{"compound": "Mg2Ag2Au", "space_group": "C2/m", "method": "r2SCAN meta-GGA", "spectral width of the hyperbolic regime [eV]": 0.00, "⟨ε_2^inter⟩ (800–2500 nm)": 34}
{"compound": "Mg2In5Ga2", "space_group": "P-1", "method": "r2SCAN meta-GGA", "spectral width of the hyperbolic regime [eV]": 0.00, "⟨ε_2^inter⟩ (800–2500 nm)": 78}
{"compound": "Sr2Ga2Sn3", "space_group": "Cmcm", "method": "r2SCAN meta-GGA", "spectral width of the hyperbolic regime [eV]": 0.00, "⟨ε_2^inter⟩ (800–2500 nm)": 38}
{"compound": "LaNi3Al2", "space_group": "P6/mmm", "method": "r2SCAN meta-GGA", "spectral width of the hyperbolic regime [eV]": 0.00, "⟨ε_2^inter⟩ (800–2500 nm)": 31}
{"compound": "Sr2PtAu3Ge4", "space_group": "P-4m2", "method": "r2SCAN meta-GGA", "spectral width of the hyperbolic regime [eV]": 0.00, "⟨ε_2^inter⟩ (800–2500 nm)": 30}
{"compound": "Y3RhAg", "space_group": "C2/m", "method": "r2SCAN meta-GGA", "spectral width of the hyperbolic regime [eV]": 0.00, "⟨ε_2^inter⟩ (800–2500 nm)": 38}
{"compound": "AgAu5", "space_group": "Cm", "method": "r2SCAN meta-GGA", "spectral width of the hyperbolic regime [eV]": 0.00, "⟨ε_2^inter⟩ (800–2500 nm)": 10}
{"compound": "Sc3IrZn2", "space_group": "Cmmm", "method": "r2SCAN meta-GGA", "spectral width of the hyperbolic regime [eV]": 0.00, "⟨ε_2^inter⟩ (800–2500 nm)": 27}